compound & symmetry & functional & result \\
\hline
Ca$_{2}$Pd$_{6}$Bi & C2/m, #12 & r2SCAN & volume of the conventional unit cell (18 atoms) 354.4 Å³ \\
K$_{2}$NaScBr$_{6}$ & P2$_{1}$/c, #14 & r2SCAN+rVV10 & cell volume V (Z = 2) 607.0 Å³ \\
WNiSi & Amm2, #38 & SevenNet-l3i5 (machine-learned potential) & cell volume V (Z = 8) 301.1 Å³; volume per atom 12.54 Å³ \\
MnO2 & Pbcn & r2SCAN+U & volume of the unit cell (12 atoms) 109.4 Å³ \\
Zr$_{32}$IrTe$_{31}$ & Cm, #8 & r2SCAN & unit-cell volume (128 atoms) 3163 Å³ \\
Nb$_{3}$Mo$_{3}$PbGe & R3, #146 & HSE06 & unit-cell volume (hexagonal axes, Z = 3) 402.0 Å³ \\
TaVO$_{4}$ & Cmmm, #65 & PBEsol & unit-cell volume (12 atoms) 130.4 Å³ \\
BaAu2GeS2Se2 & P21212 & LDA & conventional cell volume (Z = 2) 391.3 Å³ \\
nickel thiogallate & I-4, #82 & MACE-MPA-0 (machine-learned potential) & conventional cell volume (14 atoms) 285.9 Å³ \\
Re$_{3}$Fe$_{3}$Ga$_{2}$ & Pmmm, #47 & PBEsol & conventional cell volume (8 atoms) 105.3 Å³ \\
spinel Sn3N4 & Fd-3m & PBE+D3 & conventional cell volume 747.0 Å³; number of atoms in the cell 56 \\
Cs$_{2}$K$_{2}$Ni$_{3}$F$_{10}$ & I4/mmm, #139 & r2SCAN+rVV10 & unit cell volume 499.5 Å³; number of atoms in the cell 34; volume per atom 14.69 Å³ \\
InTa$_{3}$Se$_{6}$ & P6$_{3}$/mcm, #193 & r2SCAN+rVV10 & cell volume V (Z = 2) 496.8 Å³ \\
CuAgMnSiTe$_{4}$ & I-4, #82 & PET-OMat-S (machine-learned potential) & unit cell volume (16 atoms) 468.0 Å³ \\
ScAlN$_{2}$ & P-4m2, #115 & PBE & volume of the conventional unit cell (4 atoms) 50.36 Å³ \\
SbSeCl & Pm, #6 & rVV10 & unit cell volume (Z = 2) 180.1 Å³; volume per atom 30.01 Å³ \\
AsTeS$_{2}$ & P1, #1 & vdW-DF3-opt2 & cell volume V (8 atoms) 213.1 Å³; volume per atom 26.64 Å³ \\
Ta$_{5}$MoMn$_{4}$ & P4/mmm, #123 & r2SCAN & unit cell volume (Z = 1) 146.6 Å³ \\
GaAl$_{2}$C & P6$_{3}$/mmc, #194 & r2SCAN & conventional cell volume 106.7 Å³; number of atoms in the cell 8; volume per atom 13.34 Å³ \\
SnSi5N8 & Pm & HSE06 & unit cell volume 157.4 Å³; number of formula units Z 1 \\
silicon(IV) oxide & Cc, #9 & CHGNet 0.3.0 (machine-learned potential) & cell volume V 382.5 Å³; number of atoms in the cell 24; volume per atom 15.94 Å³ \\
Rb$_{4}$K$_{8}$SbAsBi$_{2}$ & Imm2, #44 & r2SCAN & cell volume 1450 Å³; number of atoms in the cell 32 \\
TaMo$_{3}$Ru$_{4}$Au$_{4}$ & Imm2, #44 & HSE06 & unit cell volume (24 atoms) 377.3 Å³; volume per atom 15.72 Å³ \\
BaPt2Au3 & Cmmm & HSE12s & conventional cell volume 251.7 Å³; number of atoms in the cell 12 \\